Co3Nb2Si Laves phase by DFT (r2SCAN) => 4d orbital population per Nb atom (occupied states) 4.3, E_F-referenced center of mass of the occupied Nb 4d partial DOS -2.68 eV, 3d orbital population per Co atom (occupied states) 7.9, E_F-referenced center of mass of the occupied Co 3d partial DOS -2.12 eV, 3p orbital population per Si atom (occupied states) 3.0, E_F-referenced center of mass of the occupied Si 3p partial DOS -4.32 eV
InTl2NaI6 (R3) by r2SCAN+rVV10 => 5p orbital population per I atom (occupied states) 5.3, VBM-referenced center of mass of the occupied I 5p partial DOS -1.32 eV
Ag2Hg2Te3O12 (P21/c) by DFT (r2SCAN) => 4d orbital population per Ag atom (occupied states) 9.9, VBM-referenced center of mass of the occupied Ag 4d partial DOS -1.19 eV, 5d orbital population per Hg atom (occupied states) 9.8, VBM-referenced center of mass of the occupied Hg 5d partial DOS -5.72 eV, 5s orbital population per Te atom (occupied states) 0.7, VBM-referenced center of mass of the occupied Te 5s partial DOS -10.83 eV
Ti5O2 (C2/c) by DFT (r2SCAN) => 3d orbital population per Ti atom (occupied states) 2.8, E_F-referenced center of mass of the occupied Ti 3d partial DOS -1.66 eV, 2p orbital population per O atom (occupied states) 4.9, E_F-referenced center of mass of the occupied O 2p partial DOS -7.59 eV
Ta4SiSe8 (F-43m) by DFT (r2SCAN) => 5d orbital population per Ta atom (occupied states) 4.0, E_F-referenced center of mass of the occupied Ta 5d partial DOS -3.18 eV, 3p orbital population per Si atom (occupied states) 2.2, 4p orbital population per Se atom (occupied states) 4.4, E_F-referenced center of mass of the occupied Se 4p partial DOS -4.24 eV
CrCaKO4 (P2_1/m) by r2SCAN+U => 3p orbital population per K atom (occupied states) 6.0, VBM-referenced center of mass of the occupied K 3p partial DOS -13.57 eV, 3d orbital population per Cr atom (occupied states) 4.0, VBM-referenced center of mass of the occupied Cr 3d partial DOS -5.09 eV, 2p orbital population per O atom (occupied states) 4.9, VBM-referenced center of mass of the occupied O 2p partial DOS -3.99 eV
MgRh2Sn (Fm-3m) by DFT (r2SCAN) => 4d orbital population per Rh atom (occupied states) 8.7, E_F-referenced center of mass of the occupied Rh 4d partial DOS -2.92 eV, 5s orbital population per Sn atom (occupied states) 1.3, E_F-referenced center of mass of the occupied Sn 5s partial DOS -9.01 eV, 5p orbital population per Sn atom (occupied states) 2.9, E_F-referenced center of mass of the occupied Sn 5p partial DOS -4.51 eV
C16H8F4I2N2S (C2/c) by r2SCAN+rVV10 => 3p orbital population per S atom (occupied states) 3.9, VBM-referenced center of mass of the occupied S 3p partial DOS -3.28 eV, 5p orbital population per I atom (occupied states) 4.8, VBM-referenced center of mass of the occupied I 5p partial DOS -1.67 eV, 2p orbital population per F atom (occupied states) 5.2, VBM-referenced center of mass of the occupied F 2p partial DOS -6.46 eV
Sn3FeCa (I4mm) by DFT (r2SCAN) => 3d orbital population per Fe atom (occupied states) 6.9, E_F-referenced center of mass of the occupied Fe 3d partial DOS -2.25 eV, 5s orbital population per Sn atom (occupied states) 1.6, E_F-referenced center of mass of the occupied Sn 5s partial DOS -7.23 eV, 5p orbital population per Sn atom (occupied states) 2.9, E_F-referenced center of mass of the occupied Sn 5p partial DOS -2.81 eV
NpRhRbSe3 (P2_1/m) by r2SCAN+rVV10 => 4p orbital population per Rb atom (occupied states) 6.0, E_F-referenced center of mass of the occupied Rb 4p partial DOS -11.36 eV, 4d orbital population per Rh atom (occupied states) 8.2, E_F-referenced center of mass of the occupied Rh 4d partial DOS -2.60 eV, 6d orbital population per Np atom (occupied states) 2.2, 5f orbital population per Np atom (occupied states) 4.1
GaInCaO4 (Cmcm) by DFT (r2SCAN) => 4p orbital population per Ga atom (occupied states) 0.8, VBM-referenced center of mass of the occupied Ga 4p partial DOS -2.95 eV, 2p orbital population per O atom (occupied states) 5.0, VBM-referenced center of mass of the occupied O 2p partial DOS -1.85 eV
Sn2MnO2Br2 (C2/m) by r2SCAN+U+rVV10 => 3d orbital population per Mn atom (occupied states) 5.2, VBM-referenced center of mass of the occupied Mn 3d partial DOS -3.23 eV, 5s orbital population per Sn atom (occupied states) 1.7, VBM-referenced center of mass of the occupied Sn 5s partial DOS -4.44 eV, 5p orbital population per Sn atom (occupied states) 1.2, VBM-referenced center of mass of the occupied Sn 5p partial DOS -3.15 eV
YAM (Al2Y4O9) by DFT (r2SCAN) => 4d orbital population per Y atom (occupied states) 1.1, VBM-referenced center of mass of the occupied Y 4d partial DOS -2.01 eV, 3p orbital population per Al atom (occupied states) 0.7, VBM-referenced center of mass of the occupied Al 3p partial DOS -2.69 eV, 2p orbital population per O atom (occupied states) 5.0, VBM-referenced center of mass of the occupied O 2p partial DOS -1.56 eV
RuV12Ge3 (Pmmm) by DFT (r2SCAN) => 4p orbital population per Ge atom (occupied states) 3.3, E_F-referenced center of mass of the occupied Ge 4p partial DOS -3.76 eV
Zn2Pt3Pd4 (C2/m) by DFT (r2SCAN) => 4d orbital population per Pd atom (occupied states) 9.3, E_F-referenced center of mass of the occupied Pd 4d partial DOS -2.76 eV, 5d orbital population per Pt atom (occupied states) 9.1, E_F-referenced center of mass of the occupied Pt 5d partial DOS -2.99 eV, 3d orbital population per Zn atom (occupied states) 10, E_F-referenced center of mass of the occupied Zn 3d partial DOS -7.09 eV
Fe2GdRaO5 (P4/mmm) by r2SCAN+U => 2p orbital population per O atom (occupied states) 5.2, VBM-referenced center of mass of the occupied O 2p partial DOS -3.96 eV